Simulation summary

crystal	symmetry	case	functional	result
BaSrMnSe3	Pnma	(100) face, terminated by Ba over Se	r²SCAN+rVV10	site-projected magnetic moment of the outermost Mn atoms 4.17 μB
In2VO5	Pna21	(100) face, terminated by 2 O over InV	r²SCAN+U	site-projected magnetic moment of the outermost V atoms 0.74 μB
nickel(II) sulfate	Cmcm	(110) face, terminated by a half layer of Ni over O	r²SCAN+U	site-projected magnetic moment of the outermost Ni atoms 1.65 μB
V2MoFe	Fm-3m	(110) face, terminated by V2MoFe over V2MoFe	r2SCAN	site-projected magnetic moment of the outermost V atoms 1.61 μB; site-projected magnetic moment of the outermost Mo atoms 0.80 μB; site-projected magnetic moment of the outermost Fe atoms 2.78 μB
Y5Fe2Te2	Cmcm	(001) face, terminated by Te over Y	r²SCAN+rVV10	site-projected magnetic moment of the outermost Fe atoms 2.39 μB
Fe4Ir	I4/m	(101) face, terminated by Fe over Fe and Ir	r2SCAN	site-projected magnetic moment of the outermost Fe atoms 3.17 μB; site-projected magnetic moment of the outermost Ir atoms 0.76 μB
BaTi8O16	P-1	(010) face, terminated by a half layer of Ba over 2 O	r²SCAN+U	site-projected magnetic moment of the outermost Ti atoms 0.01 μB
Cr3Ir	Pm-3n	(111) face, terminated by a half layer of Ir over 3 Cr	r2SCAN	site-projected magnetic moment of the outermost Cr atoms 3.21 μB